Calculated properties

We ran HSE06 hybrid DFT on Ge$_{2}$Ta$_{3}$Zr in Fmm2 and found that its unit cell volume (Z = 4) is 416.8 Å³.
We ran PET-OMat-S (machine-learned potential) on Ag$_{3}$AlS$_{4}$ in Pmm2 and found that its unit cell volume (8 atoms) is 178.5 Å³.
We ran r2SCAN+rVV10 on Sc2CI2 in P-3m1 and found that its cell volume V (5 atoms) is 115.6 Å³ and its volume per atom is 23.13 Å³.
When CCuLu in P4$_{2}$/mmc is calculated with r2SCAN meta-GGA, the conventional cell volume is 88.60 Å³ and the number of formula units Z is 2.
When FeCo3 in P-6m2 is calculated with GGA-PBE, the unit cell volume (Z = 1) is 44.31 Å³.
When Cs4LaPm3Se8 in R-3m is calculated with r2SCAN+rVV10, the unit-cell volume (hexagonal axes, Z = 3) is 1641 Å³.
When FrRb$_{2}$SbTe$_{4}$ in I$\bar{4}$2m is calculated with GGA-PBEsol, the unit-cell volume (16 atoms) is 695.0 Å³ and the volume per atom is 43.44 Å³.
We ran HSE06 hybrid DFT on BiInLa$_{2}$N$_{2}$ in P6$_{3}$mc and found that its unit cell volume (12 atoms) is 296.3 Å³.
When CrLiO$_{4}$Tc in P4$_{1}$22 is calculated with r2SCAN+U, the unit cell volume (28 atoms) is 297.1 Å³ and the volume per atom is 10.61 Å³.
When CaNiO$_{3}$ in Pnma is calculated with r2SCAN meta-GGA, the cell volume V is 220.0 Å³ and the number of formula units Z is 4.
We ran GGA-PBEsol on NaCl-type SY and found that its cell volume V (8 atoms) is 162.6 Å³.
We ran GGA-PBEsol on Pb2CdSnTe4 in Cmmm and found that its unit cell volume is 501.0 Å³ and its number of atoms in the cell is 16.